Computed values

crystal, symmetry, system, method, remark, result
monoclinic InCdAc, C2/m, -, r2SCAN, -, bulk modulus 50 GPa
monoclinic PaCu2Rb2Te4, C2/m, -, r²SCAN+rVV10, -, net spin moment 0.00 μB per atom
orthorhombic Cu6YCa7O12Cl4, Amm2, -, r²SCAN+rVV10, -, bulk modulus 97 GPa
MgTa2N4, Cmcm, -, HSE06 with spin–orbit coupling, -, electrical conductivity per relaxation time σ/τ of the undoped material at 600 K 1.3e-05 ×10¹⁸ per Ω m s; electrical conductivity per relaxation time σ/τ of the undoped material at 900 K 0.0017 ×10¹⁸ per Ω m s
tetragonal Sn5Li2, P4/mbm, -, r2SCAN, -, energy width ΔE of the hyperbolic window 0.00 eV; mean imaginary part of the interband dielectric function from 800 to 2500 nm 60
tetragonal ordered Hg0.5Cd0.5Se, P-4m2, -, r²SCAN+rVV10, -, "density-of-states mass of conduction electrons 0.023 m_0; effective density of states for electrons at T = 300 K 8.6e+16 cm^-3; energy of the next conduction band above the lowest one 3.12 eV; effective mass of holes 0.70 m_0; m*_DOS,h 1.6 m_0; 300 K effective density of valence-band states NV 5.1e+19 cm^-3"
Mg2ZnSeS2, Cmc21, electrons, HSE06 with spin–orbit coupling, -, Seebeck coefficient at 600 K and a carrier concentration of 1e+18 cm⁻³ -394 μV/K; Seebeck coefficient at 600 K and a carrier concentration of 1e+19 cm⁻³ -204 μV/K; Seebeck coefficient at 600 K and a carrier concentration of 1e+20 cm⁻³ -66 μV/K
monoclinic Al7BN8, Cm, "As_i, at the allowed chemical potentials that minimize its formation energy", r²SCAN with HSE06 band edges, -, "E_f(q = +1, EF = E_VBM) 3.37 eV; E_f(q = 0, EF = E_VBM) 6.20 eV"
WCo2Pt, I-4m2, -, r2SCAN, -, volume 13.0 Å³/atom
trigonal diiron silicide, P-3m1, (0001)-plane biaxial strain: +1%, r2SCAN, doubtful, energy relative to the unstrained structure 9.770 meV atom⁻¹; mean in-plane normal stress in the tension-positive convention -2.311 GPa
W4IrPt3, Fmm2, +0.8% uniaxial strain along [010], r2SCAN, -, calculated energy band gap 0.00 eV
hexagonal Rb2Mo3O12Se(10-10) surface, P63, "terminated by half a layer of O over half a layer of O and O, from the bulk band edges", r2SCAN, -, surface ionization potential 7.43 eV